{"formula": "Cs3CdIn8", "sg": "No. 119", "xc": "r2SCAN+rVV10", "magnetic moment [μB per formula unit]": 0.00}
{"formula": "Ba6Ni5O15", "sg": "No. 155", "xc": "HSE", "magnetic moment [μB per formula unit]": 2.00}
{"formula": "Mg2ZnCu2O5", "sg": "No. 44", "xc": "HSE", "remark": "another spin order may be lower", "magnetic moment [μB per formula unit]": 2.0}
{"formula": "CdZnSi2AsP3", "sg": "No. 1", "xc": "r²SCAN", "magnetic moment [μB per formula unit]": 0.00}